Calculated properties

EuPaO4 in I41/amd by DFT (r2SCAN) (remark: the magnetic order is undecided) -> total magnetic moment 6.0 μB/formula unit
Rh2Ni2Cu3 in C2/m by DFT-PBEsol (remark: another spin order may be lower) -> total magnetic moment 2.36 μB/formula unit
BaMg(CO3)2 in R-3c by HSE06+D3 -> total magnetic moment 0.00 μB/formula unit
CaCdSiS4 in I-4 by DFT (r2SCAN) -> total magnetic moment 0.00 μB/formula unit